Calculated properties

[r²SCAN+rVV10 shifted to the HSE06 gap] InS [Immm]: refractive index along the a axis at 589 nm = 2.64, n_b(589 nm) = 3.01, refractive index along the c axis at 589 nm = 3.19
[r²SCAN+U+rVV10] Mn₅CuCl₁₂ [C2/m]: valence band edge splitting ΔE_v between spin channels = 0.53 eV, energy of the other spin channel's band edge above the conduction band minimum = 3.08 eV
[r²SCAN] Ru₅La₂B₄ [Fmmm]: elastic constant C44 = 59.8 GPa, elastic constant C55 = 74.2 GPa, elastic constant C66 = 60.7 GPa
[r²SCAN+rVV10] MoCoTe₄ [P6₃/mmc]: shear modulus = 26 GPa, elastic modulus = 65 GPa
[r²SCAN+U] Mo₂TaO₆ [P4₂nm]: mean Bader charge on tantalum atoms = 3.04 e, mean Bader charge on molybdenum atoms = 2.22 e, mean Bader charge on oxygen atoms = -1.25 e
[r²SCAN] Zn₆ZrY₂ [P6/mmm]: ε_2^inter(3 eV) = 6.9, ε_2^inter(5 eV) = 9.7
[r²SCAN] Cr₃Si₄ [I4/mmm]: bulk modulus = 222 GPa
[HSE06 + spin-orbit coupling] Na₂Cd₃P₄O₁₄ [P1̄], conduction electrons: thermoelectric power (TEP) at 300 K with doping of 1e+18 per cubic centimetre = -396 μV K⁻¹, thermoelectric power (TEP) at 300 K with doping of 1e+19 per cubic centimetre = -206 μV K⁻¹, thermoelectric power (TEP) at 300 K with doping of 1e+20 per cubic centimetre = -65 μV K⁻¹